Computed values

Formula & Symmetry & System & Method & Remark & Result \\
\hline
MgRuO4 & P21/c & at 300 K & r2SCAN & - & phononic part of the thermal conductivity 8.8 W/m·K; lattice thermal conductivity without isotope scattering 8.9 W/m·K; lattice thermal conductivity at a crystallite size of 100 nm 6.6 W/m·K; phonon thermal diffusivity D_ph 3.1 mm²/s; isochoric volumetric heat capacity 2.88 MJ/(m³ K); anharmonic phonon linewidth as a percentage of phonon frequency (weighted by heat capacity) 2.0 \\
Hf2N2Se & P-3m1 & temperature: 600 K & r2SCAN & - & κ_lat (a axis) 8.4 W/m·K; κ_lat (b axis) 8.4 W/m·K; lattice part of the thermal conductivity along c 3.6 W/m·K \\
SrV4O9 & P4/n & temperature: 300 K & r2SCAN+U & - & κ_lat (a axis) 8.9 W/m·K; κ_lat (b axis) 8.9 W/m·K; lattice part of the thermal conductivity along c 3.5 W/m·K \\
barium borophosphate (BaBPO5) & P3221 & temperature: 300 K & r2SCAN & - & phononic part of the thermal conductivity 2.6 W/m·K; lattice thermal conductivity without isotope scattering 2.7 W/m·K; lattice thermal conductivity at a crystallite size of 100 nm 2.1 W/m·K; phonon thermal diffusivity D_ph 1.3 mm²/s; isochoric volumetric heat capacity 1.99 MJ/(m³ K); anharmonic phonon linewidth as a percentage of phonon frequency (weighted by heat capacity) 2.2 \\
NiV(BO3)2 & P-1 & temperature: 600 K & r2SCAN+U & - & phononic part of the thermal conductivity 6.7 W/m·K; lattice thermal conductivity without isotope scattering 6.8 W/m·K; lattice thermal conductivity at a crystallite size of 100 nm 5.6 W/m·K; phonon thermal diffusivity D_ph 1.7 mm²/s; isochoric volumetric heat capacity 3.99 MJ/(m³ K); anharmonic phonon linewidth as a percentage of phonon frequency (weighted by heat capacity) 2.4 \\
ZnBeS2 & I-42d & temperature: 300 K & r2SCAN & - & κ_lat (a axis) 21 W/m·K; κ_lat (b axis) 21 W/m·K; lattice part of the thermal conductivity along c 21 W/m·K \\
PdPt4S8 & R-3m & at 600 K & r2SCAN & metallic, and in good metals electrons carry most of the heat; the lattice part leaves out scattering by electrons, so may be too high & κ_lat (a axis) 1.7 W/m·K; κ_lat (b axis) 1.7 W/m·K; lattice part of the thermal conductivity along c 0.35 W/m·K \\
Ca2GaNbO6 & P21/c & temperature: 300 K & r2SCAN & - & κ_lat (a axis) 5.7 W/m·K; κ_lat (b axis) 5.3 W/m·K; lattice part of the thermal conductivity along c 5.9 W/m·K \\
CoPtRuO6 & P-31c & at 300 K & r2SCAN+U & metallic, and in good metals electrons carry most of the heat; the lattice part leaves out scattering by electrons, so may be too high & κ_lat (a axis) 10 W/m·K; κ_lat (b axis) 10 W/m·K; lattice part of the thermal conductivity along c 6.4 W/m·K \\
AcOCl & P4/nmm & at 300 K & r2SCAN & - & phononic part of the thermal conductivity 5.5 W/m·K; lattice thermal conductivity without isotope scattering 5.6 W/m·K; lattice thermal conductivity at a crystallite size of 100 nm 4.1 W/m·K; phonon thermal diffusivity D_ph 3.2 mm²/s; isochoric volumetric heat capacity 1.73 MJ/(m³ K); anharmonic phonon linewidth as a percentage of phonon frequency (weighted by heat capacity) 1.5 \\
NaNd3GeS7 & P63 & temperature: 300 K & r2SCAN & - & phononic part of the thermal conductivity 2.2 W/m·K; lattice thermal conductivity without isotope scattering 2.2 W/m·K; lattice thermal conductivity at a crystallite size of 100 nm 1.5 W/m·K; phonon thermal diffusivity D_ph 1.3 mm²/s; isochoric volumetric heat capacity 1.70 MJ/(m³ K); anharmonic phonon linewidth as a percentage of phonon frequency (weighted by heat capacity) 1.7 \\
PdTi2S6 & P-1 & temperature: 600 K & r2SCAN+rVV10 & - & κ_lat (a axis) 7.7 W/m·K; κ_lat (b axis) 1.3 W/m·K; lattice part of the thermal conductivity along c 2.9 W/m·K \\